crystal; symmetry; functional; ΔE_hull [meV per atom]; E_coh [eV atom⁻¹]; DOS at EF [per eV per atom]; unenhanced Sommerfeld coefficient γ [mJ/(mol K²)]; crystallographic density Dx [g/cm3]; formation enthalpy with spin-orbit coupling [eV atom⁻¹]
Ta₃IrAl₂C; Fd3̄m, cubic; DFT (r2SCAN); 0.0; 7.36; 0.31; 5.18; 13.32; -0.823